Calculated properties

## Ge3SnSe2Te2 (P4mm)
PET-OMat-S (machine-learned potential) results
cell volume: 216.6 Å³
number of formula units Z: 1

## Si5Ge7P16 (P1, triclinic)
DFT-PBE results
volume of the unit cell: 599.6 Å³
number of formula units Z: 1

## ZnPbSeTe (P3m1)
DFT (LDA) results
cell volume V (12 atoms): 373.4 Å³

## Li2PtC2 (P-3m1, trigonal)
LAK results
volume of the conventional unit cell (Z = 1): 69.85 Å³

## scandium monocarbide (I-42d, tetragonal)
DFT-r2SCAN results
cell volume V: 407.4 Å³
number of formula units Z: 16

## ordered Pd2Ge0.5Si0.5 (P4/mmm, tetragonal)
DFT (LDA) results
cell volume V (6 atoms): 91.89 Å³

## RuNiSi2 (P21)
DFT-PBEsol results
cell volume V (8 atoms): 95.51 Å³

## Rh3Ga2S2 (R-3m, rhombohedral)
DFT-PBEsol results
conventional cell volume (hexagonal axes, 21 atoms): 327.1 Å³

## SeS5 (P1, triclinic)
MACE-MPA-0+D3(BJ) (machine-learned potential) results
remark: doubtful: it relaxed to a cell whose proportions differ from the given one's by over 8%
cell volume (Z = 1): 163.8 Å³
volume per atom: 27.30 Å³

## FeCo2 (I4/mmm)
OFR2 results
unit-cell volume (Z = 2): 65.70 Å³

## Hf3TaPd2Si4 (Cm, monoclinic)
DFT-PBEsol results
unit cell volume: 317.1 Å³
number of formula units Z: 2
volume per atom: 15.85 Å³

## trirutile nickel antimonate
r²SCAN+U results
cell volume V: 201.1 Å³
number of formula units Z: 2
volume per atom: 11.17 Å³

## Bi2SnSe4 (C2/m, monoclinic)
r²SCAN+rVV10 results
cell volume (14 atoms): 414.5 Å³

## FeCoPdCu (Pmmm, orthorhombic)
SevenNet-l3i5 (machine-learned potential) results
remark: doubtful: it relaxed to a cell whose proportions differ from the given one's by over 8%
unit cell volume (4 atoms): 50.65 Å³

## Zr5Ru4In (P4/mmm, tetragonal)
DFT-r2SCAN results
conventional cell volume: 183.0 Å³
number of atoms in the cell: 10

## Mg2HfPt3 (P-3m1, trigonal)
r²SCAN+D3(BJ)-ATM results
volume of the unit cell: 197.8 Å³
number of formula units Z: 2

## NbVC2 (R-3m)
DFT-r2SCAN results
unit cell volume (hexagonal axes, 12 atoms): 121.6 Å³

## Nb4AlGeC2 (P-6m2, hexagonal)
DFT-r2SCAN results
cell volume: 115.7 Å³
number of atoms in the cell: 8

## CaUPt2Ge2 (Imm2, orthorhombic)
DFT-r2SCAN results
volume of the conventional unit cell (12 atoms): 239.5 Å³

## V9Cu (Cmmm, orthorhombic)
GAM results
cell volume V: 269.6 Å³
number of formula units Z: 2
volume per atom: 13.48 Å³

## MgZnSi2P4 (Cm, monoclinic)
DFT-r2SCAN results
cell volume V: 319.8 Å³
number of formula units Z: 2

## HfZr3C4 (Pm-3m)
SevenNet-0 (machine-learned potential) results
unit cell volume: 104.2 Å³
number of atoms in the cell: 8

## cubic NbCo2Sn
DFT (LDA) results
volume of the unit cell: 218.8 Å³
number of formula units Z: 4

## BaTiP2S8 (P-3, trigonal)
PET-OMAD-S+D3(BJ) (machine-learned potential) results
cell volume: 236.9 Å³
number of formula units Z: 1
volume per atom: 19.74 Å³

## VCrFeSi (F-43m, cubic)
DFT-r2SCAN results
remark: doubtful
volume of the unit cell: 181.9 Å³
number of formula units Z: 4
volume per atom: 11.37 Å³

## Mn3FeAl4 (P4/mmm, tetragonal)
PET-OMat-S (machine-learned potential) results
remark: doubtful: it relaxed to a cell whose proportions differ from the given one's by over 8%
volume of the conventional unit cell (8 atoms): 103.6 Å³
volume per atom: 12.95 Å³

## Al5Y (P4/mmm)
DFT-HSE06 results
cell volume V: 115.2 Å³
number of atoms in the cell: 6

## Sc4P3 (R-3m, rhombohedral)
DFT-r2SCAN results
cell volume (hexagonal axes): 426.5 Å³
number of formula units Z: 3
volume per atom: 20.31 Å³

## ZrTa2C3 (P-3m1, trigonal)
DFT-r2SCAN results
unit-cell volume: 70.08 Å³
number of atoms in the cell: 6
volume per atom: 11.68 Å³

## La2NiP2Se (P-6m2)
DFT-PBEsol results
volume of the conventional unit cell (6 atoms): 177.1 Å³
volume per atom: 29.52 Å³

## NiNb (Pm-3m)
OFR2 results
cell volume V: 28.26 Å³
number of atoms in the cell: 2
volume per atom: 14.13 Å³

## Pb3SnO (Pm-3m, cubic)
SevenNet-0 (machine-learned potential) results
volume of the conventional unit cell (5 atoms): 136.3 Å³